First-principles data

* BaSr5S6 [C2/m]: r2SCAN+rVV10 B/G 1.56, vl 5.09 km/s, transverse elastic wave velocity vt 2.99 km/s, mean acoustic wave velocity 3.32 km/s, Debye characteristic temperature 325 K, minimum lattice thermal conductivity 0.67 W/mK
* GaGeSe [R-3m, #166], (0001) surface plane: r2SCAN+rVV10 surface formation energy 0.13 J m-2
* U2SiO8·2H2O [Fddd], electrons: r2SCAN + spin-orbit coupling (remark: The electrons are so heavy that they may hop rather than move in bands, which the calculation assumes) S (300 K, doping 1e+18 cm⁻³) -798 μV K⁻¹, S (300 K, doping 1e+19 cm⁻³) -600 μV K⁻¹, S (300 K, doping 1e+20 cm⁻³) -402 μV K⁻¹, S (300 K, doping 1e+21 cm⁻³) -206 μV K⁻¹
* Y6C2Te3S [C2/m, #12]: r2SCAN meta-GGA (remark: metallic, and in good metals electrons carry most of the heat) B/G 1.48, vl 5.31 km/s, transverse elastic wave velocity vt 3.17 km/s, mean acoustic wave velocity 3.51 km/s, Debye characteristic temperature 366 K, minimum lattice thermal conductivity 0.80 W/mK
* HfFeSi [Pnma, #62]: r2SCAN + spin-orbit coupling μ_orb of Fe (spins ∥ b) 0.091 μ_B
* La4Sb2Te [I-42d]: r2SCAN+rVV10 spectral position of the reflectivity minimum 590 nm, R_min at the reflectivity dip 20 %
* C8H16LiNO [P-1, #2]: r2SCAN+rVV10 mean atomic volume 8.4 Å^3/atom
* C4H12CuN2O6 [C2/c, #15]: r2SCAN+rVV10 magnetic moment 0.00 μB per atom
* CrSn(PO4)2 [P2_1/m, #11], at 600 K: r2SCAN+U lattice contribution to the thermal conductivity 2.3 W/mK, lattice thermal conductivity κ_pure of isotopically pure material 2.3 W/mK, lattice thermal conductivity including grain-boundary scattering (100 nm grains) 1.9 W/mK, phononic thermal diffusivity 0.80 mm²/s, volumetric specific heat at constant volume 2.91 MJ/(m³ K), anharmonic phonon line width in % of frequency (heat-capacity-weighted average) 4.1
* C15H22O3 [P1, #1]: r2SCAN+rVV10 ΔE_hull 113 meV per atom, cohesive energy per atom 4.65 eV atom⁻¹, calculated density 1.27 g/cm^3
* Ba3PdTe2O9 [P-3m1, #164]: r2SCAN meta-GGA ρλ product along the least favorable axis 343 ×10⁻¹⁶ Ω m²
* perovskite SrHfS3 [Pnma]: r2SCAN meta-GGA rms displacement of Sr along the a axis at 298 K 0.100 Å, u_rms(Sr) along b at 298 K 0.111 Å, root mean square atomic displacement (Sr, ∥ c, 298 K) 0.116 Å, rms displacement of Hf along the a axis at 298 K 0.081 Å, u_rms(Hf) along b at 298 K 0.080 Å, root mean square atomic displacement (Hf, ∥ c, 298 K) 0.085 Å
* TiNb2O3 [P4/mmm, #123]: HSE06 hybrid DFT calculated band gap 0.00 eV
* FrCeZnTe3 [Cmcm]: r2SCAN+rVV10 calculated band gap 1.05 eV
* CsCl-type CuZr, +4.5% uniaxial strain along [111], other dimensions held: DFT (PBEsol) D(E) averaged from about 0.2 eV below to about 0.2 eV above EF 1.419 states/eV per atom, avg. Fermi velocity vF 2.882 10⁵ m/s, elastic strain energy 17.62 meV per atom, σ (uniaxial, tension positive) 7.277 GPa
* Rb3Pa2S5Cl2 [I4/mmm, #139]: HSE06 hybrid DFT size of the largest magnetic moment inside any protactinium atomic sphere 0.90 μ_B